Computed values

BaPtCl4 (I-4m2) was studied in r²SCAN+rVV10, where its electron density of states mass equals 2.3 m_e, its effective density of conduction states at 300 K equals 8.7e+19 per cm³, its distance to the next conduction band equals 3.12 eV, its hole mass equals 8.1 m_e, its hole density of states mass equals 14 m_e and its effective density of valence states at 300 K equals 1.3e+21 per cm³.
Sr2MnMoO6 (I4/m) was studied in r²SCAN+U, where its electron density of states mass equals 4.5 m_e, its effective density of conduction states at 300 K equals 2.4e+20 per cm³, its distance to the next conduction band of its spin equals 0.00 eV, its hole mass equals 1.0 m_e, its hole density of states mass equals 3.8 m_e and its effective density of valence states at 300 K equals 1.9e+20 per cm³.